According to AM05, AuCu₃Sc₄ [Im3̄m] has a unit cell volume of 273.0 Å³ and a number of atoms in the cell of 16.
At the DFT-r2SCAN level, NaPbLaBr6 [P3] shows a unit cell volume of 262.9 Å³, a number of formula units Z of 1 and a volume per atom of 29.21 Å³.
According to DFT-r2SCAN, CdCuGaS₃ [C222₁] has a unit cell volume (24 atoms) of 495.8 Å³.
According to r2SCAN+D4, B2 caesium chloride has a unit cell volume (2 atoms) of 70.06 Å³.
At the WC level, CsRhSe2 [R-3m] shows a unit cell volume (hexagonal axes) of 297.2 Å³ and a number of atoms in the cell of 12.
At the DFT-r2SCAN level, NV₄Zn₂ [Fd3̄m] shows a unit cell volume (112 atoms) of 1335 Å³.
At the DFT-PBE level, PbSnTa₆ [Pm3̄] shows a unit cell volume (8 atoms) of 153.0 Å³ and a volume per atom of 19.12 Å³.
At the SevenNet-0 (machine-learned potential) level, CoNi₂RuSi₈ [Cm] shows a unit cell volume (24 atoms) of 328.4 Å³.
According to DFT-PBE, Ag₂Al₂Ba [I4/mmm] has a unit cell volume (10 atoms) of 243.0 Å³.
According to DFT-r2SCAN, CTiV [I4̄2d] has a unit cell volume of 288.0 Å³, a number of atoms in the cell of 24 and a volume per atom of 12.00 Å³.
According to PET-MAD-S 1.6 (machine-learned potential), Y2AuCd [Fm-3m] has a unit cell volume (16 atoms) of 389.5 Å³.
At the DFT-r2SCAN level, O₆Sr₂TiZr [Fm3̄m] shows a unit cell volume of 521.4 Å³ and a number of formula units Z of 4.
At the vdW-DF3-opt2 level, CdO (cadmium monoxide) [Fm3̄m] shows a unit cell volume (8 atoms) of 106.3 Å³ and a volume per atom of 13.28 Å³.
At the DFT-PBEsol level, Ca₃OSi [Pnma] shows a unit cell volume (Z = 4) of 406.7 Å³ and a volume per atom of 20.33 Å³.
At the MACE-MPA-0 (machine-learned potential) level, CoFe [R3̄m] shows a unit cell volume (hexagonal axes, Z = 3) of 69.49 Å³ and a volume per atom of 11.58 Å³.
According to DFT-r2SCAN, Al₂LiNaTe₄ [Pc] has a unit cell volume of 520.8 Å³, a number of formula units Z of 2 and a volume per atom of 32.55 Å³.
According to DFT-r2SCAN, CHfNNb [P2/m] has a unit cell volume (Z = 2) of 91.90 Å³.
According to r2SCAN+rVV10, Fr₃IO [P6₃/mmc] has a unit cell volume (Z = 2) of 412.9 Å³ and a volume per atom of 41.29 Å³.
At the AM05 level, ZnSnF₆ (zinc hexafluorostannate) [R3̄] (remark: doubtful: it relaxed to a cell whose proportions differ from the given one's by over 8%) shows a unit cell volume (hexagonal axes, 24 atoms) of 306.5 Å³.
At the MACE-MPA-0 (machine-learned potential) level, BaO₆SrTiZr [Pmm2] shows a unit cell volume (10 atoms) of 141.1 Å³ and a volume per atom of 14.11 Å³.
At the r2SCAN+rVV10 level, Rb3Bi2ScS6 [C2/m] shows a unit cell volume of 645.6 Å³ and a number of atoms in the cell of 24.
According to r2SCAN+rVV10, CuNb₂O₈Rh [Imm2] has a unit cell volume of 262.8 Å³, a number of atoms in the cell of 24 and a volume per atom of 10.95 Å³.
According to DFT-PBE, N₂RuZr [P6̄m2] has a unit cell volume of 44.63 Å³ and a number of atoms in the cell of 4.
According to DFT-PBEsol, AgBaLaS₂Se [Cmcm] has a unit cell volume (24 atoms) of 637.1 Å³.
According to HSE12, As₅SbY₃Zr₃ [Cm] has a unit cell volume of 545.2 Å³ and a number of atoms in the cell of 24.
At the r2SCAN+rVV10 level, Cs₃S₃Sb [Cmc2₁] shows a unit cell volume (28 atoms) of 1106 Å³ and a volume per atom of 39.49 Å³.
At the optB88-vdW level, InRhRuSn [F4̄3m] shows a unit cell volume (Z = 4) of 279.7 Å³.
According to DFT-PBE, TaMoIr2Si2 [Pmc21] (remark: doubtful) has a unit cell volume (12 atoms) of 177.0 Å³ and a volume per atom of 14.75 Å³.
At the DFT-PBEsol level, LaMnOTe2 [C2/m] shows a unit cell volume (Z = 4) of 437.4 Å³.
According to DFT-PBEsol, tetragonal zirconium oxide sulfide has a unit cell volume of 80.63 Å³, a number of formula units Z of 2 and a volume per atom of 13.44 Å³.
At the r2SCAN+U+rVV10 level, Na₃VO₄·3H₂O [R3] shows a unit cell volume (hexagonal axes, Z = 3) of 466.7 Å³ and a volume per atom of 9.150 Å³.
At the DFT-r2SCAN level, HfSbZr [I4/mmm] shows a unit cell volume of 267.7 Å³, a number of atoms in the cell of 12 and a volume per atom of 22.31 Å³.